* niobium manganese germanide (NbMnGe) [P-62m]: DFT (PBEsol) largest local moment 1.93 μB, volume magnetization μ0M 0.10 T, unsigned degree of spin polarisation at EF 17 %, ferromagnetic stabilization energy relative to the lowest competing magnetic order -86 meV per magnetic atom
* CdGaICl4 [C2/m]: r2SCAN+rVV10 volume 29.6 Å3/atom
* lutetium titanium oxide (Lu2TiO5) [C2/c]: DFT (r2SCAN) electric field gradient (EFG) Vzz at lutetium nuclei -13.7 ×10²¹ V/m², electric field gradient asymmetry η at the lutetium nucleus 0.96, abs(CQ) for Lu 1155 MHz, highest-frequency Lu NQR line 223 MHz, electric field gradient (EFG) Vzz at titanium nuclei 5.00 ×10²¹ V/m², electric field gradient asymmetry η at the titanium nucleus 0.33
* barium strontium gold oxide (BaSrAu4O4) [I-4m2]: r2SCAN+D3(BJ)-ATM ε∞ (isotropic average) 6.079, static refractive index n(0) averaged over directions 2.466